DFT results

r²SCAN predicts that ordered In0.125Ga0.875N [Cm] has an upper bound on the polarization switching barrier of 360 meV/atom, an upper limit of the intrinsic coercive field of 134 MV/cm and an energy difference ΔE (non-polar reference minus polar structure) of 360 meV/atom.
r²SCAN predicts that Mo3Bi10O24 [C2] has an upper bound on the polarization switching barrier of 68.8 meV/atom, an upper bound on the polar well depth of 68.8 meV/atom and an energy difference ΔE (non-polar reference minus polar structure) of 68.8 meV/atom.
r²SCAN gives LaBiO3 [R3c] an upper bound on the polarization switching barrier of 143 meV/atom, an upper bound on the polar well depth of 143 meV/atom and an energy difference ΔE (non-polar reference minus polar structure) of 143 meV/atom.
r2SCAN+U predicts that ZnNi3B4O10 [P1] has an upper bound on the polarization switching barrier of 183 meV/atom, an upper bound on the polar well depth of 183 meV/atom, an upper limit of the intrinsic coercive field of 99.0 MV/cm and an energy difference ΔE (non-polar reference minus polar structure) of 183 meV/atom.
r2SCAN+U gives SnSc2FeO6 [P1] an upper bound on the polarization switching barrier of 189 meV/atom.